{"compound": "LiScRhSb", "space_group": "F-43m", "system": "(111)-oriented surface", "method": "PBEsol", "remark": "may be polar", "E_surf [J m-2]": 1.34}
{"compound": "KSc2PaS4", "space_group": "R-3m", "system": "(0001)-oriented surface", "method": "r2SCAN", "E_surf [J m-2]": 0.60}
{"compound": "Hf5Ru4In", "space_group": "P4/mmm", "system": "(101) surface, 9.4 Å film", "method": "MS-PBEl", "remark": "doubtful: it includes the strain energy of another functional's geometry", "E_surf [J m-2]": 2.47}
{"compound": "Bi2Ga4O9", "space_group": "P2_12_12", "system": "(010)-oriented surface", "method": "r2SCAN", "E_surf [J m-2]": 0.71}